First-principles data

According to DFT-r2SCAN, aluminum selenide (Al2Se3) [#9] has a Fröhlich coupling α of the electrons of 0.69, a binding of the electrons' large polaron of 24.0 meV, a mass of the electrons' large polaron of 0.275 mₑ, a Fröhlich coupling α of the holes of 1.66, a binding of the holes' large polaron of 60.3 meV and a mass of the holes' large polaron of 1.966 mₑ.